Q: What does r2SCAN meta-GGA give for Li2Ca2SiTe (space group Pmc21)?
A: The conventional cell volume (Z = 2) is 278.4 Å³.

Q: What does r²SCANh give for AcO(N3) (space group I4/mmm)?
A: The conventional cell volume (20 atoms) is 324.6 Å³ and the volume per atom is 16.23 Å³.

Task: estimate the r2SCAN meta-GGA result for W6Re2AuC7 (space group P-6m2).
Answer: conventional cell volume 177.3 Å³ and number of formula units Z 1

Task: estimate the r²SCAN+rVV10 result for BaCdPF (space group P4/nmm).
Answer: conventional cell volume 176.6 Å³ and number of formula units Z 2

Q: What does BLYP give for Cd2SeTe (space group R-3m)?
A: The conventional cell volume (hexagonal axes) is 338.2 Å³, the number of formula units Z is 3 and the volume per atom is 28.19 Å³.

Q: What does r²SCAN+D4 give for Bi2Ge3Se6 (space group R-3m)?
A: The conventional cell volume (hexagonal axes, 33 atoms) is 845.8 Å³.

Task: estimate the MACE-MPA-0 (machine-learned potential) result for RuRh (space group P-3m1).
Answer: conventional cell volume (4 atoms) 55.81 Å³

Task: estimate the r2SCAN meta-GGA result for LaYCuSi3 (space group Fmmm).
Answer: conventional cell volume (48 atoms) 965.3 Å³

Q: What does DFT (PBEsol) give for NaGeBiTe3 (space group P3m1)?
A: The conventional cell volume is 179.1 Å³, the number of atoms in the cell is 6 and the volume per atom is 29.84 Å³.

Task: estimate the DFT-LDA result for chalcopyrite CuBS2.
Answer: conventional cell volume 214.8 Å³, number of formula units Z 4 and volume per atom 13.43 Å³

Q: What does DFT-LDA give for tin(II) sulfide (space group P6_3/mmc)?
A: The conventional cell volume (4 atoms) is 91.84 Å³ and the volume per atom is 22.96 Å³.

Q: What does r²SCAN+rVV10 give for NiCoSnS4 (space group P1)?
A: The conventional cell volume (7 atoms) is 122.1 Å³.

Task: estimate the PET-OMAD-S (machine-learned potential) result for CsRb2I3 (space group P-3m1).
Answer: conventional cell volume (Z = 1) 304.5 Å³

Q: What does MACE-MPA-0+D3(BJ) (machine-learned potential) give for Cu2HgSiSe2Te2 (space group Aem2)?
A: The conventional cell volume is 802.2 Å³ and the number of formula units Z is 4.

Task: estimate the HSE06 hybrid DFT result for germanium(IV) sulfide (space group Fdd2).
Answer: conventional cell volume 2077 Å³, number of formula units Z 24 and volume per atom 28.85 Å³

Task: estimate the MACE-MPA-0+D3(BJ) (machine-learned potential) result for ordered In0.5Ga0.5Sb0.25As0.75 (space group Pm).
Answer: conventional cell volume 217.3 Å³ and number of atoms in the cell 8